Simulation summary

According to r2SCAN, Ti6PdCd (Pm-3) has a mean density of states in a window of roughly ±0.2 eV centred on EF of 1.184 states/eV per atom.

At the v2-sregTM level, ErSH (P-6m2) shows a mean density of states in a window of roughly ±0.2 eV centred on EF of 0.738 states/eV per atom, a ⟨vF⟩ of 0.430 10⁵ m/s, a spin polarization P close to the Fermi level of -98.44 % and a maximum local spin moment of 2.962 Bohr magnetons.

At the HSE06 level, the (110) surface of La4HfAs5 (I4) (13.3 Å film) shows a mean density of states in a window of roughly ±0.2 eV centred on EF of 0.207 states/eV per atom.

According to LDA, W3Mo2N5 (Cm) (-0.5% biaxial strain in the (001) plane) has a mean density of states in a window of roughly ±0.2 eV centred on EF of 0.522 states/eV per atom.